HSE06+D3 gives N (P63/mmc, hexagonal) (at 1 GPa) a min. optical phonon freq. at Γ (imag. as negative) of -53.48 cm⁻¹.

GGA-PBEsol gives InGa5AlSb7 (R3m) a min. optical phonon freq. at Γ (imag. as negative) of 23.66 cm⁻¹.

GGA-PBEsol predicts that TiRuZnSn (I-4m2, tetragonal) has a min. optical phonon freq. at Γ (imag. as negative) of 128.4 cm⁻¹.

r²SCAN predicts that Mg3BN3 (P4/mmm, tetragonal) has a min. optical phonon freq. at Γ (imag. as negative) of 152.3 cm⁻¹.